DFT (PBEsol) predicts that LaSm3N4 (Pm-3m) has a degree of spin polarisation around E_F of 99.08 % and a largest atomic spin magnetic moment of 5.085 Bohr magnetons.
r2SCAN meta-GGA predicts that a (10-11)-oriented surface of rhombohedral FeNi6 intermetallic (R-3, no. 148) (t_film = 4.1 Å) (remark: doubtful) has a degree of spin polarisation around E_F of -73.51 %.